Formula  Space group  Theory  Magnetic moment [μB/atom]
C10H10CuN6O6  P-1  r2SCAN+rVV10  0.03